We ran r²SCAN on SiB2N3 (Imm2, orthorhombic) and found that its unit cell volume (24 atoms) is 273.4 Å³.
When Ta2NbRu3 (P4/mmm, tetragonal) is calculated with PBE, the unit cell volume (6 atoms) is 96.58 Å³.
We ran PET-OMAD-S (machine-learned potential) on CaNb2O6 (P42/mnm) and found that its unit cell volume (Z = 2) is 224.9 Å³.
When IrRhP2S2 (P21, monoclinic) is calculated with r2SCAN-L, the unit cell volume is 184.5 Å³, the number of atoms in the cell is 12 and the volume per atom is 15.38 Å³.
We ran PBEsol on HfZr2Fe9 (R-3m, rhombohedral) and found that its unit cell volume (hexagonal axes) is 467.9 Å³, its number of formula units Z is 3 and its volume per atom is 13.00 Å³.
When BaCaZnS3 (Pnma, orthorhombic) is calculated with HSE06, the unit cell volume is 602.2 Å³ and the number of atoms in the cell is 24.
When Zn3CdSe4 (Cm, monoclinic) is calculated with PBEsol, the unit cell volume is 379.7 Å³, the number of formula units Z is 2 and the volume per atom is 23.73 Å³.
When hcp technetium (P63/mmc, hexagonal) is calculated with PET-OMAD-S (machine-learned potential), the unit cell volume is 27.99 Å³, the number of atoms in the cell is 2 and the volume per atom is 14.00 Å³.
We ran PET-OMat-S (machine-learned potential) on ordered Sn0.25Si0.75 (P3m1, trigonal) and found that its unit cell volume is 287.1 Å³ and its number of atoms in the cell is 12.
We ran r²SCAN on CaRh2O4 (Fd-3m, cubic) and found that its unit cell volume is 697.8 Å³ and its number of formula units Z is 8.
When Ta6Si5 (Ibam, orthorhombic) is calculated with r²SCAN, the unit cell volume (Z = 4) is 680.7 Å³.
We ran r2SCAN+rVV10 on CuInSnS4 (P4322, tetragonal) and found that its unit cell volume (28 atoms) is 574.8 Å³.
We ran r2SCAN+rVV10 on NH4Na2Tl3Be2InAlF14 (P1, triclinic) and found that its unit cell volume (28 atoms) is 349.7 Å³.
When La2NiGe2 (C2/m, monoclinic) is calculated with r²SCAN, the unit cell volume is 459.0 Å³ and the number of formula units Z is 4.
We ran rigid-ion Morse (force field) on Mg4Zn3O7 (R-3m, rhombohedral) and found that its unit cell volume (hexagonal axes, Z = 3) is 391.4 Å³.
When silica (Pna21, orthorhombic) is calculated with PET-MAD-S 1.6 (machine-learned potential), the unit cell volume is 175.7 Å³ and the number of formula units Z is 4.